Within DFT-r2SCAN, α-InI3O9 (at 300 K) is found to have an a-axis phonon thermal conductivity κ_ph of 0.92 W/(m·K), a phonon thermal conductivity along b of 0.92 W/(m·K) and a c-axis lattice thermal conductivity of 0.95 W/(m·K).
r-BS (space group R-3m) (at 300 K) was studied in r2SCAN+rVV10, where its κ_lat equals 150 W/(m·K), its lattice thermal conductivity without isotope scattering equals 170 W/(m·K), its lattice thermal conductivity at a grain size of 100 nm equals 50 W/(m·K), its lattice heat diffusivity equals 80 mm²/s, its C_V per unit volume equals 1.91 MJ/(m³ K) and its heat-capacity-weighted anharmonic phonon linewidth as a percentage of frequency equals 0.25.
Within DFT-r2SCAN, AlAuAg2F6 (space group C2/m) (at 300 K) is found to have an a-axis phonon thermal conductivity κ_ph of 2.5 W/(m·K), a phonon thermal conductivity along b of 0.83 W/(m·K) and a c-axis lattice thermal conductivity of 1.3 W/(m·K).
PdFe2O5 (space group C2/c) (at 600 K) was studied in r2SCAN+U, where its κ_lat equals 4.9 W/(m·K), its lattice thermal conductivity without isotope scattering equals 4.9 W/(m·K), its lattice thermal conductivity at a grain size of 100 nm equals 3.8 W/(m·K), its lattice heat diffusivity equals 1.4 mm²/s, its C_V per unit volume equals 3.60 MJ/(m³ K) and its heat-capacity-weighted anharmonic phonon linewidth as a percentage of frequency equals 3.4.
Within DFT-r2SCAN, α′-Ga2S3 (space group Cc) (at 600 K) is found to have a κ_lat of 3.9 W/(m·K), a lattice thermal conductivity without isotope scattering of 4.0 W/(m·K), a lattice thermal conductivity at a grain size of 100 nm of 2.6 W/(m·K), a lattice heat diffusivity of 2.1 mm²/s, a C_V per unit volume of 1.84 MJ/(m³ K) and a heat-capacity-weighted anharmonic phonon linewidth as a percentage of frequency of 2.3.
tetragonal SnO (at 300 K) was studied in r2SCAN+rVV10, where its a-axis phonon thermal conductivity κ_ph equals 12 W/(m·K), its phonon thermal conductivity along b equals 12 W/(m·K) and its c-axis lattice thermal conductivity equals 3.6 W/(m·K).
NiMg6O8 (space group Fm-3m) (at 600 K) was studied in r2SCAN+U, where its κ_lat equals 9.6 W/(m·K), its lattice thermal conductivity without isotope scattering equals 9.8 W/(m·K), its lattice thermal conductivity at a grain size of 100 nm equals 7.3 W/(m·K), its lattice heat diffusivity equals 2.4 mm²/s, its C_V per unit volume equals 3.94 MJ/(m³ K) and its heat-capacity-weighted anharmonic phonon linewidth as a percentage of frequency equals 1.8.
Al3Sr3N5 (space group P-1) (at 300 K) was studied in DFT-r2SCAN, where its κ_lat equals 5.5 W/(m·K), its lattice thermal conductivity without isotope scattering equals 5.5 W/(m·K), its lattice thermal conductivity at a grain size of 100 nm equals 3.1 W/(m·K), its lattice heat diffusivity equals 2.6 mm²/s, its C_V per unit volume equals 2.11 MJ/(m³ K) and its heat-capacity-weighted anharmonic phonon linewidth as a percentage of frequency equals 1.3.
BaCr2P4O14 (space group P-1) (at 600 K) was studied in r2SCAN+U, where its κ_lat equals 2.5 W/(m·K), its lattice thermal conductivity without isotope scattering equals 2.5 W/(m·K), its lattice thermal conductivity at a grain size of 100 nm equals 2.1 W/(m·K), its lattice heat diffusivity equals 0.92 mm²/s, its C_V per unit volume equals 2.69 MJ/(m³ K) and its heat-capacity-weighted anharmonic phonon linewidth as a percentage of frequency equals 2.5.
Within DFT-r2SCAN, PdZnTeO6 (space group P-31c) (at 300 K) is found to have a κ_lat of 9.3 W/(m·K), a lattice thermal conductivity without isotope scattering of 9.4 W/(m·K), a lattice thermal conductivity at a grain size of 100 nm of 6.0 W/(m·K), a lattice heat diffusivity of 3.4 mm²/s, a C_V per unit volume of 2.71 MJ/(m³ K) and a heat-capacity-weighted anharmonic phonon linewidth as a percentage of frequency of 1.3.
Within r2SCAN+rVV10, MgGa2Se4 (space group R-3m) (at 600 K) is found to have an a-axis phonon thermal conductivity κ_ph of 5.5 W/(m·K), a phonon thermal conductivity along b of 5.5 W/(m·K) and a c-axis lattice thermal conductivity of 0.99 W/(m·K).
Within DFT-r2SCAN, half-Heusler ZnLiAs (at 300 K) is found to have a κ_lat of 6.7 W/(m·K), a lattice thermal conductivity without isotope scattering of 6.9 W/(m·K), a lattice thermal conductivity at a grain size of 100 nm of 4.5 W/(m·K), a lattice heat diffusivity of 3.0 mm²/s, a C_V per unit volume of 2.19 MJ/(m³ K) and a heat-capacity-weighted anharmonic phonon linewidth as a percentage of frequency of 1.5.
Hg2Ag2BaO4 (space group P4/nbm) (at 300 K) was studied in DFT-r2SCAN, where its a-axis phonon thermal conductivity κ_ph equals 1.3 W/(m·K), its phonon thermal conductivity along b equals 1.3 W/(m·K) and its c-axis lattice thermal conductivity equals 1.7 W/(m·K).
PtBa3Se2 (space group Immm) (at 600 K) was studied in r2SCAN+rVV10, where its a-axis phonon thermal conductivity κ_ph equals 1.6 W/(m·K), its phonon thermal conductivity along b equals 2.0 W/(m·K) and its c-axis lattice thermal conductivity equals 1.6 W/(m·K).
chondrodite Mg5Si2O8F2 (at 600 K) was studied in DFT-r2SCAN, where its a-axis phonon thermal conductivity κ_ph equals 4.3 W/(m·K), its phonon thermal conductivity along b equals 5.7 W/(m·K) and its c-axis lattice thermal conductivity equals 4.0 W/(m·K).
Ca3BiN (space group P63/mmc) (at 600 K) was studied in r2SCAN+rVV10, where its a-axis phonon thermal conductivity κ_ph equals 1.4 W/(m·K), its phonon thermal conductivity along b equals 1.4 W/(m·K) and its c-axis lattice thermal conductivity equals 5.5 W/(m·K).